Task: estimate the GGA-PBE result for Ge3Hf3N8 [P-6].
Answer: volume of the conventional unit cell 211.4 Å³ and number of formula units Z 1

Task: estimate the r²SCAN result for τ-boride Ni21B6Sb2.
Answer: unit cell volume 1155 Å³ and number of atoms in the cell 116